Calculated properties

Q: What does r2SCAN+rVV10 give for PdCrS₄ [P2/m, monoclinic]?
A: The conventional cell volume (Z = 1) is 104.6 Å³ and the volume per atom is 17.43 Å³.

Q: What does AM05 give for cubic double perovskite Ba₂BiTaO₆?
A: The unit cell volume (40 atoms) is 633.6 Å³.

Q: What does r²SCAN give for Hf₄NbC₅ [I4/mmm, tetragonal]?
A: The cell volume (20 atoms) is 244.4 Å³.

Task: estimate the GGA-PBEsol result for InB₂N₃ [P3m1, trigonal].
Answer: unit-cell volume (Z = 2) 103.9 Å³ and volume per atom 8.655 Å³

Q: What does r²SCAN give for LaAsS [Pnma]?
A: The cell volume is 583.0 Å³ and the number of formula units Z is 8.

Task: estimate the PET-OMat-S (machine-learned potential) result for SrZnSi [P6₃/mmc, hexagonal].
Answer: unit cell volume (Z = 2) 145.6 Å³

Q: What does PBEsol+D3(BJ) give for mercuric telluride (HgTe) [F4̄3m, cubic]?
A: The cell volume (8 atoms) is 269.6 Å³.

Q: What does GGA-PBEsol give for Fe₂Pd₉Cu [P4/mmm, tetragonal]?
A: The conventional cell volume (Z = 1) is 167.6 Å³ and the volume per atom is 13.97 Å³.

Q: What does r²SCAN give for Mn₇Pd₉ [I4/mmm, tetragonal] (remark: not the ground state)?
A: The conventional cell volume (Z = 2) is 481.4 Å³.

Task: estimate the r²SCAN result for MoCoP [Pnma, orthorhombic].
Answer: cell volume V 143.4 Å³, number of atoms in the cell 12 and volume per atom 11.95 Å³

Q: What does HSE06 give for Mn2Mo3O8 [P63mc]?
A: The unit-cell volume is 296.7 Å³ and the number of formula units Z is 2.

Q: What does GGA-PBEsol give for AgAsN2 [I-42d]?
A: The unit-cell volume is 202.4 Å³ and the number of atoms in the cell is 16.

Q: What does OFR2 give for Ga₃AsSb₂ [P4̄m2, tetragonal]?
A: The unit cell volume is 313.2 Å³ and the number of formula units Z is 2.

Task: estimate the GGA-PBEsol result for LiZrIrSi [F4̄3m, cubic].
Answer: volume of the conventional unit cell (Z = 4) 232.6 Å³ and volume per atom 14.54 Å³

Task: estimate the r²SCAN result for LaTi2Rh2 [Fmmm].
Answer: cell volume (20 atoms) 398.6 Å³

Q: What does rigid-ion Morse (force field) give for SrCaZr₂O₆ [Imm2, orthorhombic]?
A: The unit cell volume is 272.6 Å³, the number of formula units Z is 2 and the volume per atom is 13.63 Å³.

Task: estimate the r²SCAN result for sellaite (magnesium fluoride).
Answer: unit cell volume 65.10 Å³ and number of formula units Z 2

Q: What does r2SCAN+rVV10 give for CuSc₂O₃(TeO₃) [P2₁/c, monoclinic]?
A: The unit cell volume (Z = 4) is 491.6 Å³.

Q: What does r2SCAN+U give for CsKFe4O7 [F-43m]?
A: The volume of the conventional unit cell (Z = 4) is 802.9 Å³.

Q: What does GGA-PBEsol give for MgSeO4 [Cmcm]?
A: The cell volume V (Z = 4) is 292.4 Å³.

Q: What does GGA-PBE give for Li₂MgPd [Fm3̄m, cubic]?
A: The unit cell volume is 248.2 Å³ and the number of atoms in the cell is 16.

Q: What does r²SCAN give for Ta₂VN₃ [Ima2, orthorhombic]?
A: The volume of the conventional unit cell (24 atoms) is 255.9 Å³.

Q: What does r2SCAN+rVV10 give for CsHf₂P₃ [P3̄m1, trigonal]?
A: The cell volume V (6 atoms) is 139.4 Å³.

Task: estimate the r2SCAN+rVV10 result for IrPtBi6 [C2/m].
Answer: unit cell volume 932.5 Å³, number of atoms in the cell 32 and volume per atom 29.14 Å³